Calculated properties

Compound	Symmetry	Method	Remark	Result
Fe4IrIn5	P4/mmm	DFT-r2SCAN	another spin order may be lower	magnetic moment 9.33 μB per formula unit
Ba2VWO6	R-3m	r2SCAN+U	-	magnetic moment 0.00 μB/formula unit
YGeTe3	Cmc21	r2SCAN+rVV10	-	total magnetic moment 0.00 μB/formula unit
AgIn(SeO4)2	C2/m	DFT-r2SCAN	-	net moment m per formula unit 0.00 μB
Tl2SnF6	P-3m1	DFT-r2SCAN	-	total spin moment per formula unit 0.00 μB
Sr3Ga3Si2AsO14	P321	DFT-PBEsol	-	net moment 0.00 μB/formula unit
ZrNbCr2Ge2	P4mm	DFT-PBEsol	-	M_tot 0.46 μB per formula unit
InSbTe4	C2/m	vdW-DF-cx	-	magnetic moment 0.00 μB per formula unit
copper aluminium ditelluride	I-42d	DFT-r2SCAN	-	net moment per formula unit 0.00 μB
Sr2NbO3N	Imm2	r2SCAN+rVV10	-	net magnetic moment 0.00 μB/formula unit
Fe3GaGe2	P6/mmm	DFT-r2SCAN	other calculations of this phase find no net moment	magnetic moment 6.01 μB/formula unit
ScFe2Co3	P6/mmm	DFT-r2SCAN	-	magnetic moment 9.60 μB/formula unit
W16Mo15Ru	Immm	DFT-r2SCAN	-	total spin moment per formula unit 0.00 μB
YFe2O6	P-31m	HSEsol	other calculations of this phase find no net moment	magnetic moment 5.00 μB per formula unit
BaFe2HfO6	P4/mmm	PW91	another spin order may be lower	M_tot 5.05 μB per formula unit
Ba2Zn3Si2O9	R3	DFT-r2SCAN	-	magnetic moment 0.00 μB/formula unit
Cd(OH)2	Cm	r2SCAN+D3	-	total magnetic moment 0.00 μB per formula unit
TiMnO3-I	-	DFT-r2SCAN	not the ground state	magnetic moment 5.0 μB per formula unit
CaLa2Co2Si3O12	I41/acd	r2SCAN+U	the magnetic order is undecided	total spin moment 0.00 μB per formula unit
NbReO4Cl4	Cm	HSE06+D3	-	magnetic moment 0.00 μB/formula unit
Ba2Fe2OSe2F2	I4/mmm	DFT-r2SCAN	other calculations of this phase find no net moment	magnetic moment per formula unit 8.00 μB
Cs2CuCrS4	Fddd	DFT-r2SCAN	the magnetic order is undecided	net magnetic moment 1.00 μB/formula unit
Ti2VCo	P4/mmm	DFT-r2SCAN	-	magnetic moment 0.00 μB per formula unit
B2 barium monosulfide	-	DFT-r2SCAN	-	total spin moment 0.00 μB/formula unit